First-principles data

Ir2SrSb2 (space group C2/m)
functional: DFT-r2SCAN
unscreened free-carrier plasma energy ħω_p: 3.77 eV
lowest of the three principal unscreened plasma energies: 3.07 eV
lowest bulk plasmon energy: 15.74 eV
solar energy absorption of an opaque layer: 54 %
VLT (10 nm film): 29 %
bandwidth of hyperbolic dispersion: 0.00 eV

AlPtSr (space group P4/nmm)
functional: DFT-r2SCAN
unscreened free-carrier plasma energy ħω_p: 5.04 eV
lowest of the three principal unscreened plasma energies: 2.43 eV
lowest bulk plasmon energy: 12.06 eV
Q_LSP (−ε′/ε″) at 633 nm: 0.07
solar energy absorption of an opaque layer: 36 %
VLT (10 nm film): 30 %

Th2CH2 (space group P-3m1)
functional: DFT-r2SCAN
unscreened free-carrier plasma energy ħω_p: 3.58 eV
lowest of the three principal unscreened plasma energies: 3.43 eV
lowest bulk plasmon energy: 14.19 eV
Q_LSP (−ε′/ε″) at 633 nm: 0.13
solar energy absorption of an opaque layer: 54 %
VLT (10 nm film): 48 %

Mo2B3 (space group Cmcm)
functional: DFT-r2SCAN
unscreened free-carrier plasma energy ħω_p: 5.78 eV
lowest of the three principal unscreened plasma energies: 4.15 eV
Q_LSP (−ε′/ε″) at 633 nm: 0.53
solar energy absorption of an opaque layer: 31 %
VLT (10 nm film): 20 %
bandwidth of hyperbolic dispersion: 0.00 eV

Pt4Sc3Ge4 (space group Immm)
functional: DFT-r2SCAN
unscreened free-carrier plasma energy ħω_p: 2.86 eV
lowest of the three principal unscreened plasma energies: 2.13 eV
lowest bulk plasmon energy: 17.15 eV
solar energy absorption of an opaque layer: 52 %
VLT (10 nm film): 23 %
bandwidth of hyperbolic dispersion: 0.00 eV

Ba2In2Sn (space group C2/m)
functional: DFT-r2SCAN
unscreened free-carrier plasma energy ħω_p: 2.07 eV
lowest of the three principal unscreened plasma energies: 1.06 eV
lowest bulk plasmon energy: 9.95 eV
solar energy absorption of an opaque layer: 53 %
VLT (10 nm film): 31 %
bandwidth of hyperbolic dispersion: 0.16 eV

CaGa2Ge2 (space group P-3m1)
functional: DFT-r2SCAN
unscreened free-carrier plasma energy ħω_p: 2.72 eV
lowest of the three principal unscreened plasma energies: 2.07 eV
lowest bulk plasmon energy: 14.37 eV
solar energy absorption of an opaque layer: 53 %
VLT (10 nm film): 19 %
bandwidth of hyperbolic dispersion: 0.00 eV

Pt4SrSi4 (space group I4/m)
functional: DFT-r2SCAN
unscreened free-carrier plasma energy ħω_p: 2.85 eV
lowest bulk plasmon energy: 17.44 eV
solar energy absorption of an opaque layer: 58 %
VLT (10 nm film): 33 %
bandwidth of hyperbolic dispersion: 0.00 eV
average interband ε₂ between 800 and 2500 nm: 9.4